First-principles data

orthorhombic PbGe3Si6 (space group Imm2)
functional: GGA-PBEsol
unit-cell volume (Z = 2): 447.9 Å³
volume per atom: 22.40 Å³

monoclinic Li5Cd4Al2VS12 (space group P2)
functional: r²SCAN
unit cell volume: 523.7 Å³
number of formula units Z: 1

SiGe3C4 (space group P-43m)
functional: GFN1-xTB (tight binding)
cell volume V: 96.54 Å³
number of atoms in the cell: 8
volume per atom: 12.07 Å³

trigonal KAlTiO4 (space group P31c)
functional: r²SCAN
cell volume V: 229.2 Å³
number of atoms in the cell: 14

tetragonal SnCd3Se4 (space group I4/mmm)
functional: r²SCAN
volume of the unit cell: 384.3 Å³
number of atoms in the cell: 16

monoclinic LiTlRhMo2O3(PO4)3 (space group P21/m)
functional: r²SCAN+U
cell volume V: 593.9 Å³
number of formula units Z: 2

SrRh2GeAs (space group Fmm2)
functional: r²SCAN
conventional cell volume: 384.2 Å³
number of formula units Z: 4

trigonal WMoO6 (space group P3m1)
functional: r²SCAN
unit cell volume: 339.0 Å³
number of formula units Z: 3

hexagonal TaNbIr6 (space group P-6m2)
functional: TM
volume of the unit cell: 117.5 Å³
number of formula units Z: 1

trigonal Ba3ZrAl2O9 (space group P-3m1)
functional: optB88-vdW
unit-cell volume (15 atoms): 198.2 Å³

cubic LaAgAlIn (space group F-43m)
functional: GGA-PBEsol
volume of the conventional unit cell: 359.7 Å³
number of formula units Z: 4

monoclinic CuNOF4 (space group Cc)
functional: r²SCAN+rVV10
volume of the conventional unit cell: 339.4 Å³
number of formula units Z: 4

orthorhombic Ag2CuSn (space group Pmmm)
functional: LDA
conventional cell volume (4 atoms): 65.51 Å³

tetragonal LaRu2Al2 (space group I4/mmm)
functional: r²SCAN+SOC
unit cell volume (Z = 2): 191.4 Å³

InAl3P3Bi (space group P3m1)
functional: GFN1-xTB (tight binding)
cell volume V: 207.2 Å³
number of atoms in the cell: 8
volume per atom: 25.90 Å³

Pd5PbP (space group P4/mmm)
functional: PET-MAD-S 1.6 (machine-learned potential)
volume of the conventional unit cell (Z = 1): 112.9 Å³
volume per atom: 16.13 Å³

AgIrCo2 (space group P4/mmm)
functional: PET-OMat-S (machine-learned potential)
cell volume: 54.61 Å³
number of formula units Z: 1

Ta4HfW5 (space group P4/mmm)
functional: PET-OMat-S (machine-learned potential)
cell volume (10 atoms): 173.8 Å³

orthorhombic Sc3AsSe6 (space group F222)
functional: r²SCAN+rVV10
cell volume V (Z = 8): 1944 Å³

tetragonal Cd4SbAsI2 (space group I-4)
functional: GGA-PBEsol
unit cell volume (16 atoms): 556.5 Å³

pyrite-type GeO2
functional: rigid-ion Morse (force field)
cell volume: 107.1 Å³
number of atoms in the cell: 12

monoclinic MnScTiO4 (space group C2/m)
functional: r²SCAN+U
unit cell volume: 335.2 Å³
number of atoms in the cell: 28

triclinic Cs2NiPt3Ge4 (space group P1)
functional: r²SCAN
unit cell volume: 255.7 Å³
number of formula units Z: 1

2H-WS2
functional: r²SCAN+D4
conventional cell volume (Z = 2): 109.3 Å³

Bi2In2SO5 (space group P1)
functional: r²SCAN
unit cell volume (Z = 1): 164.8 Å³

Mn2Rh3Ga (space group Cmmm)
functional: r²SCAN
unit-cell volume: 331.7 Å³
number of formula units Z: 4
volume per atom: 13.82 Å³

alpha-Bi2Se3
functional: PBE+D3(BJ)
cell volume (hexagonal axes, Z = 3): 422.9 Å³

monoclinic ordered Rb0.5Na0.5MoO2 (space group P2/m)
functional: r²SCAN+U
unit cell volume: 109.2 Å³
number of atoms in the cell: 8

tetragonal NbPt2Al3 (space group P4/mmm)
functional: PET-OMAD-S (machine-learned potential)
volume of the conventional unit cell: 89.83 Å³
number of atoms in the cell: 6

rhombohedral Ga7P6Sb (space group R3m)
functional: GGA-PBEsol
volume of the conventional unit cell (hexagonal axes): 890.6 Å³
number of formula units Z: 3

tetragonal Ba2MgZn3Al4 (space group P-4m2)
functional: r²SCAN
conventional cell volume: 235.2 Å³
number of formula units Z: 1

PbSi5C3Ge3 (space group P3m1)
functional: r²SCAN
unit cell volume: 192.4 Å³
number of atoms in the cell: 12
volume per atom: 16.04 Å³